Simulation summary

Task: estimate the SevenNet-l3i5 (machine-learned potential) result for Ga8P7As (space group R3).
Answer: unit cell volume (hexagonal axes) 934.4 Å³ and number of atoms in the cell 48